DFT results

r²SCAN gives tetragonal AlTiHf$_{2}$ (#123) an Im ε$_{inter}$ at ħω = 3 eV of 13 and an Im ε$_{inter}$ at ħω = 5 eV of 7.2.

r²SCAN gives Sc6AlBi2 (P-62m) an Im ε$_{inter}$ at ħω = 0.5 eV of 18, an Im ε$_{inter}$ at ħω = 0.75 eV of 23, an Im ε$_{inter}$ at ħω = 1 eV of 22, an Im ε$_{inter}$ at ħω = 1.25 eV of 15, an Im ε$_{inter}$ at ħω = 1.5 eV of 21 and an Im ε$_{inter}$ at ħω = 2 eV of 16.

r²SCAN predicts that γ-CuTi-type AgZr has an Im ε$_{inter}$ at ħω = 0.5 eV of 55, an Im ε$_{inter}$ at ħω = 0.75 eV of 37, an Im ε$_{inter}$ at ħω = 1 eV of 33, an Im ε$_{inter}$ at ħω = 1.25 eV of 31, an Im ε$_{inter}$ at ħω = 1.5 eV of 26 and an Im ε$_{inter}$ at ħω = 2 eV of 26.

r²SCAN gives SrAgAu2Al (I-4m2) an Im ε$_{inter}$ at ħω = 0.5 eV of 44, an Im ε$_{inter}$ at ħω = 0.75 eV of 44, an Im ε$_{inter}$ at ħω = 1 eV of 40, an Im ε$_{inter}$ at ħω = 1.25 eV of 24, an Im ε$_{inter}$ at ħω = 1.5 eV of 20 and an Im ε$_{inter}$ at ħω = 2 eV of 12.

r²SCAN predicts that tetragonal AgRh$_{2}$Mg$_{6}$ (#136) has an Im ε$_{inter}$ at ħω = 3 eV of 11 and an Im ε$_{inter}$ at ħω = 5 eV of 3.8.

r²SCAN predicts that TiTa4Nb (P-3m1) has an Im ε$_{inter}$ at ħω = 3 eV of 16 and an Im ε$_{inter}$ at ħω = 5 eV of 20.

r²SCAN predicts that Al5PdRhSr (Imm2, orthorhombic) has an Im ε$_{inter}$ at ħω = 3 eV of 9.5 and an Im ε$_{inter}$ at ħω = 5 eV of 6.7.

r²SCAN predicts that orthorhombic Ga$_{4}$AgSc (#71) has an Im ε$_{inter}$ at ħω = 0.5 eV of 57, an Im ε$_{inter}$ at ħω = 0.75 eV of 57, an Im ε$_{inter}$ at ħω = 1 eV of 39, an Im ε$_{inter}$ at ħω = 1.25 eV of 41, an Im ε$_{inter}$ at ħω = 1.5 eV of 37 and an Im ε$_{inter}$ at ħω = 2 eV of 28.